Computed values

Crystal & Symmetry & Functional & Result \\
\hline
orthorhombic Ta$_3$C & #71 & DFT (r2SCAN) & unit cell volume (8 atoms) 121.6 Å³ \\
monoclinic Y$_2$Sc$_2$AlInN$_6$ & #10 & DFT (r2SCAN) & unit cell volume 148.0 Å³; number of atoms in the cell 12; volume per atom 12.33 Å³ \\
CuAl7 & P4/mmm & hybrid DFT (HSE06) & unit cell volume 125.2 Å³; number of atoms in the cell 8 \\
trigonal PbGe$_2$Si$_3$C$_6$ & #157 & DFT (PBE) & unit cell volume 147.4 Å³; number of atoms in the cell 12 \\
hexagonal Ga$_2$Se$_3$ & #169 & hybrid DFT (HSE06) & unit cell volume (30 atoms) 765.5 Å³ \\
orthorhombic Pd$_3$Ag$_3$Sn$_2$ & #25 & DFT (PBEsol) & unit cell volume (Z = 1) 133.7 Å³; volume per atom 16.72 Å³ \\
rhombohedral Zr$_6$CSn & #148 & DFT (LDA) & unit cell volume (hexagonal axes) 474.0 Å³; number of atoms in the cell 24 \\
RaVN2F4 & I-4m2 & hybrid DFT (HSE06) & unit cell volume 257.4 Å³; number of formula units Z 2 \\
tetragonal Bi$_2$O$_2$Te & #139 & r²SCAN+D4 & unit cell volume 200.6 Å³; number of atoms in the cell 10 \\
rhombohedral TlBPAs & #160 & DFT (PBEsol) & unit cell volume (hexagonal axes, Z = 3) 236.6 Å³ \\
monoclinic In$_8$Pb$_2$AsP$_3$ & #6 & vdW-DF2 & unit cell volume 425.5 Å³; number of formula units Z 1 \\
tetragonal ordered W$_{0.1}$Mo$_{0.9}$ & #123 & DFT (r2SCAN) & unit cell volume (10 atoms) 156.6 Å³ \\
monoclinic Rb$_3$Cu$_2$HgF$_9$ & #5 & r²SCAN+U & unit cell volume 460.2 Å³; number of formula units Z 2 \\
cubic TaMoW$_2$ & #225 & mBEEF & unit cell volume 252.5 Å³; number of atoms in the cell 16; volume per atom 15.78 Å³ \\
tetragonal GeSnC & #109 & DFT (r2SCAN) & unit cell volume 221.8 Å³; number of formula units Z 4 \\
monoclinic LiCeCuS$_3$ & #11 & DFT (r2SCAN) & unit cell volume (Z = 2) 229.3 Å³ \\